compound, space group, method, result
Y3Pt2Zn3, P-62m, r2SCAN meta-GGA, energy above hull 96 meV/atom; cohesive energy 4.32 eV/atom; states at Fermi level 0.61 per eV per atom; unenhanced Sommerfeld coefficient 11.44 mJ/(mol K²); density 8.43 g/cm³; formation energy with spin-orbit coupling -0.787 eV/atom
Ni5AsSe2, Fmmm, PBEsol+DMFT, electronic heat capacity coefficient γ 18.080 mJ/(mol K²)
Mn2Ti3O8, C2/m, r2SCAN+U, vibrational entropy (100 K) 52 J/(mol K); vibrational entropy (200 K) 150 J/(mol K); vibrational entropy (298 K) 238 J/(mol K); vibrational entropy (600 K) 432 J/(mol K); vibrational entropy (1000 K) 589 J/(mol K)
Y2Mg7, Cmcm, r2SCAN meta-GGA, energy above hull 0.0 meV/atom; cohesive energy 2.34 eV/atom; states at Fermi level 0.59 per eV per atom; unenhanced Sommerfeld coefficient 12.42 mJ/(mol K²); density 2.58 g/cm³